Computed values

| formula | symmetry | system | method | result | experiment |
|---|---|---|---|---|---|
| Ca5Sb3F | I4/mcm | - | r²SCAN and r²SCAN+rVV10 | electronic permittivity 9.35; ionic permittivity 11.7; refractive index 3.06; birefringence 0.279; reflectance below the gap 0.257; electronic polarisability 43.3 Å³ per formula unit | - |
| FeRh₅Pt₂ | #139 | - | r2SCAN | sizes of spin moments (with spin-orbit coupling, Fe) 3.39 μB; sizes of spin moments (with spin-orbit coupling, Rh) 0.29 μB | - |
| SrGa₂As₂O₇ | #155 | - | r2SCAN | electronic permittivity 3.07; ionic permittivity 6.31; refractive index 1.75; birefringence 0.105; reflectance below the gap 0.075; electronic polarisability 19.0 Å³ per formula unit | - |
| MgNiCoF₆ | #163 | - | r²SCAN+U | field gradient Vzz (F) 7.64 ×10²¹ V/m²; field gradient's asymmetry (F) 1 | - |
| Pt₂ZrO₆ | #162 | - | r2SCAN | mean Bader basin volume (Pt) 12.3 Å³; mean Bader basin volume (Zr) 10.5 Å³; mean Bader basin volume (O) 11.4 Å³ | - |
| C₁₀H₁₆Cl₂N₂O₄ | #14 | - | r²SCAN + spin-orbit coupling | r2SCAN gap with the coupling 1.74 eV | - |
| NaLi₂F₃ | #139 | - | r²SCAN-L | computed smallest direct gap 6.381 eV | - |
| Pd₃CuAu₄ | #12 | - | r2SCAN | states at the Fermi level 0.31 per eV per atom | - |
| C₁₅H₁₄BrNO₃ | #2 | - | r²SCAN+rVV10 | electron mass (at 9° from the normal to the bc plane) 3.8 m_e; electron mass (at 8° from c) 8.2 m_e | - |
| BaGa2Se2S2 | Cccm | electrons | HSE06 + spin-orbit coupling | highest power factor over relaxation time (300 K) 3.7 ×10¹⁰ W/(m K² s); highest power factor over relaxation time (600 K) 12 ×10¹⁰ W/(m K² s); highest power factor over relaxation time (900 K) 21 ×10¹⁰ W/(m K² s) | - |
| LaCuTa₂O₇Br | #123 | - | r²SCAN+U | largest spin moment within a sphere 0.64 μB | - |
| ZnSeO₃ | #61 | - | r2SCAN | mean on site force constant (Zn) 149 N/m; mean on site force constant (Se) 540 N/m; mean on site force constant (O) 234 N/m | - |
| CuTaNbSb₃ | #24 | - | HSE06 | computed band gap 0.00 eV | - |
| Pb₅C₄Ge | #119 | - | TPSS | density of states within about 0.2 eV of the Fermi level 0.136 states/eV per atom | - |
| LiYBe₂H₈ | #164 | - | r2SCAN | distance to the next valence band 0.33 eV | - |
| Ag₃Sb | #59 | - | HSE06 | computed band gap with spin-orbit coupling 0.00 eV | Ag3Sb (phase not stated): band gap 0 eV (metallic, no gap) |